Computed values

* NiBa<sub>5</sub> [Cm]: r2SCAN nickel electric field gradient (V<sub>zz</sub>) -3.95 ×10²¹ V/m², Ni quadrupolar asymmetry parameter η<sub>Q</sub> 0.02, absolute value of the nuclear quadrupole coupling constant of nickel 15.5 MHz, highest Ni NQR frequency 7.73 MHz
* In6IrSe2S [P1]: r²SCAN+rVV10 sulfur electric field gradient (V<sub>zz</sub>) -1.72 ×10²¹ V/m², S quadrupolar asymmetry parameter η<sub>Q</sub> 0.27, absolute value of the nuclear quadrupole coupling constant of sulfur 2.88 MHz, highest S NQR frequency 1.46 MHz
* cubic strontium stannate: r2SCAN strontium electric field gradient (V<sub>zz</sub>) 0.00 ×10²¹ V/m², tin electric field gradient (V<sub>zz</sub>) 0.00 ×10²¹ V/m², oxygen electric field gradient (V<sub>zz</sub>) 8.82 ×10²¹ V/m², O quadrupolar asymmetry parameter η<sub>Q</sub> 0.00, absolute value of the nuclear quadrupole coupling constant of oxygen 5.46 MHz, highest O NQR frequency 1.64 MHz
* Al<sub>3</sub>Ga<sub>2</sub>NiY<sub>3</sub> [P-62m]: r2SCAN yttrium electric field gradient (V<sub>zz</sub>) -4.29 ×10²¹ V/m², Y quadrupolar asymmetry parameter η<sub>Q</sub> 0.09, nickel electric field gradient (V<sub>zz</sub>) 2.39 ×10²¹ V/m², Ni quadrupolar asymmetry parameter η<sub>Q</sub> 0.00, absolute value of the nuclear quadrupole coupling constant of nickel 9.37 MHz, highest Ni NQR frequency 4.69 MHz